Computed values

Task: estimate the MACE-MPA-0 (machine-learned potential) result for Hf4N (Pm-3m).
Answer: volume of the unit cell 90.56 Å³ and number of atoms in the cell 5

Q: What does r²SCAN give for HSF (P21)?
A: The volume of the unit cell is 76.44 Å³ and the number of formula units Z is 2.

Task: estimate the PBEsol result for zinc aluminate spinel.
Answer: volume of the unit cell (56 atoms) 531.1 Å³

Q: What does HSE06 give for Ga24RhB7N32 (P1)?
A: The volume of the unit cell (Z = 1) is 669.4 Å³.

Q: What does LDA give for β-brass (CuZn) (Pm-3m)?
A: The volume of the unit cell (2 atoms) is 23.86 Å³.

Q: What does r2SCAN+D3(BJ) give for La2TeSeCl2 (Pmm2)?
A: The volume of the unit cell is 209.3 Å³ and the number of atoms in the cell is 6.

Q: What does r²SCAN give for TaNb11Si11B (Imm2)?
A: The volume of the unit cell is 720.5 Å³ and the number of formula units Z is 2.

Task: estimate the r2SCAN+U result for Be2Fe2GeSiO8 (R3).
Answer: volume of the unit cell (hexagonal axes) 1402 Å³ and number of formula units Z 9

Q: What does optB88-vdW give for Rb2Ag2TiSe4 (C222)?
A: The volume of the unit cell is 530.0 Å³ and the number of formula units Z is 2.

Task: estimate the r²SCAN result for CaGdLuO4 (Pnma).
Answer: volume of the unit cell (Z = 4) 378.0 Å³

Q: What does PBEsol give for IrPt2Al4 (C2/m)?
A: The volume of the unit cell (14 atoms) is 211.1 Å³.

Q: What does r²SCAN give for Cs2K2Ni3In5 (P-3m1)?
A: The volume of the unit cell is 517.8 Å³ and the number of formula units Z is 1.

Task: estimate the PET-MAD-S 1.6 (machine-learned potential) result for iridium (Ir).
Answer: volume of the unit cell 57.19 Å³ and number of atoms in the cell 4

Q: What does r2SCAN+U give for Fe3VO6 (C2/m)?
A: The volume of the unit cell is 875.2 Å³ and the number of atoms in the cell is 80.

Task: estimate the r²SCAN result for Ce4Ni3Pt (Pmm2).
Answer: volume of the unit cell 173.6 Å³ and number of atoms in the cell 8

Task: estimate the PBEsol result for Ga2AlSb2As (P3m1).
Answer: volume of the unit cell (Z = 1) 160.0 Å³

Task: estimate the r²SCAN result for TiRe4Si (Cmmm).
Answer: volume of the unit cell (12 atoms) 169.6 Å³

Q: What does MEAM (force field) give for CoCu3 (Pmmm)?
A: The volume of the unit cell is 47.08 Å³ and the number of formula units Z is 1.

Task: estimate the vdW-DF-cx result for RbAuI3 (C2/m).
Answer: volume of the unit cell 785.8 Å³ and number of formula units Z 4

Task: estimate the r²SCAN result for GeNb3S6 (P63/mcm).
Answer: volume of the unit cell 396.4 Å³ and number of atoms in the cell 20

Task: estimate the r²SCAN result for Mg24HgZn7O32 (P-42m).
Answer: volume of the unit cell (64 atoms) 614.4 Å³

Q: What does r2SCAN+D3(BJ) give for TaPtTe5 (Cmcm)?
A: The volume of the unit cell is 783.8 Å³ and the number of atoms in the cell is 28.

Task: estimate the r2SCAN+rVV10 result for BaSrPt (F-43m).
Answer: volume of the unit cell 418.7 Å³ and number of atoms in the cell 12

Q: What does PBE give for LaAlSi (P-6m2)?
A: The volume of the unit cell (Z = 1) is 68.90 Å³.

Q: What does MACE-MPA-0 (machine-learned potential) give for TiNbPd2 (P4/mmm)?
A: The volume of the unit cell (Z = 1) is 63.82 Å³.

Task: estimate the PBEsol result for Al3GaN2P2 (Pm).
Answer: volume of the unit cell 118.9 Å³, number of atoms in the cell 8 and volume per atom 14.87 Å³

Task: estimate the HSE06 result for Ba3Sr2Ge2N6 (C2/m).
Answer: volume of the unit cell 499.5 Å³ and number of atoms in the cell 26

Task: estimate the PBEsol result for CaCu (Pm-3m).
Answer: volume of the unit cell 42.80 Å³, number of atoms in the cell 2 and volume per atom 21.40 Å³

Q: What does r2SCAN0 give for PdSi7O16 (C2)?
A: The volume of the unit cell (48 atoms) is 720.0 Å³.

Q: What does LDA give for La4As3S (Cmmm)?
A: The volume of the unit cell (Z = 2) is 430.9 Å³.

Q: What does PET-MAD-S 1.6 (machine-learned potential) give for K2AuH (R-3m)?
A: The volume of the unit cell (hexagonal axes) is 349.4 Å³ and the number of formula units Z is 3.

Q: What does MACE-MPA-0 (machine-learned potential) give for ScZrBi (P4/nmm)?
A: The volume of the unit cell is 146.7 Å³ and the number of formula units Z is 2.